Simulation summary

compound  space group  method  result
LaPt2Cu  R-3m  r2SCAN  magnitude of CQ(Cu) 25.2 MHz; highest ν_NQR(Cu) 12.6 MHz
Sc5HfZr2  Pbam  r2SCAN  magnitude of CQ(Zr) 8.41 MHz; highest ν_NQR(Zr) 2.51 MHz
C15H7F3N2OS  P-1  r2SCAN+rVV10  magnitude of CQ(S) 47.8 MHz; highest ν_NQR(S) 25.4 MHz
Cs2BaBe2F8  R-3m  r2SCAN  magnitude of CQ(Ba) 77.1 MHz; highest ν_NQR(Ba) 38.5 MHz; electric field gradient Vzz at Be -0.079 ×10²¹ V/m²; ηQ(Be) 0.00; magnitude of CQ(Be) 0.101 MHz; highest ν_NQR(Be) 0.051 MHz
orthorhombic LaInSe2  No. 38  r2SCAN+rVV10  magnitude of CQ(In) 314 MHz; highest ν_NQR(In) 52.2 MHz
tetragonal Zr2MnZn  No. 123  r2SCAN  magnitude of CQ(Mn) 2.49 MHz; highest ν_NQR(Mn) 0.748 MHz; electric field gradient Vzz at Zn -0.65 ×10²¹ V/m²; ηQ(Zn) 0.00; magnitude of CQ(Zn) 1.92 MHz; highest ν_NQR(Zn) 0.575 MHz
CsLuMgSe3  Cmcm  r2SCAN+rVV10  magnitude of CQ(Lu) 817 MHz; highest ν_NQR(Lu) 172 MHz; electric field gradient Vzz at Mg -1.20 ×10²¹ V/m²; ηQ(Mg) 0.18; magnitude of CQ(Mg) 5.77 MHz; highest ν_NQR(Mg) 1.72 MHz
K4Au2IBr  P2/m  r2SCAN+rVV10  magnitude of CQ(Br) 11.0 MHz; highest ν_NQR(Br) 6.31 MHz
orthorhombic ZnMnGeO4  No. 62  r2SCAN+U  magnitude of CQ(Mn) 18.2 MHz; highest ν_NQR(Mn) 5.28 MHz; electric field gradient Vzz at Ge -4.75 ×10²¹ V/m²; ηQ(Ge) 0.89; magnitude of CQ(Ge) 22.5 MHz; highest ν_NQR(Ge) 3.50 MHz
triclinic C15H17F2NO  No. 2  r2SCAN+rVV10  magnitude of CQ(N) 5.90 MHz; highest ν_NQR(N) 4.48 MHz
tetragonal CoPt2Zn  No. 123  r2SCAN  magnitude of CQ(Zn) 6.44 MHz; highest ν_NQR(Zn) 1.93 MHz
Zr4Sb3  I-43d  r2SCAN  magnitude of CQ(Sb) 73.5 MHz; highest ν_NQR(Sb) 22.1 MHz
CuGaZrTe3  P21/m  r2SCAN+rVV10  magnitude of CQ(Ga) 9.36 MHz; highest ν_NQR(Ga) 4.97 MHz; electric field gradient Vzz at Zr -3.13 ×10²¹ V/m²; ηQ(Zr) 0.03; magnitude of CQ(Zr) 13.3 MHz; highest ν_NQR(Zr) 4.00 MHz
orthorhombic CaZnZr2N4  No. 63  r2SCAN  magnitude of CQ(Zn) 4.75 MHz; highest ν_NQR(Zn) 1.32 MHz; electric field gradient Vzz at Zr 3.20 ×10²¹ V/m²; ηQ(Zr) 0.08; magnitude of CQ(Zr) 13.6 MHz; highest ν_NQR(Zr) 4.08 MHz
BaNi2Si2  I4/mmm  r2SCAN  magnitude of CQ(Ni) 3.61 MHz; highest ν_NQR(Ni) 1.80 MHz; electric field gradient Vzz at Si 3.02 ×10²¹ V/m²; ηQ(Si) 0.00
orthorhombic MgZnSi  No. 62  r2SCAN  magnitude of CQ(Zn) 4.85 MHz; highest ν_NQR(Zn) 1.38 MHz; electric field gradient Vzz at Si 1.56 ×10²¹ V/m²; ηQ(Si) 0.90